DFT results

## SrCa3 (space group Pm-3m)
PBEsol results
average linear thermal expansion coefficient at 300 K: 20.71 10⁻⁶/K
Gruneisen gamma at 300 K: 1.030
C_p at 300 K: 103.00 J/(mol K)
S(298.15 K): 181.32 J/(mol K)